At the PBEsol level, CaAgAsS4 [C2] shows a direction-averaged hole mass mh (harmonic mean) of 1.809 m0.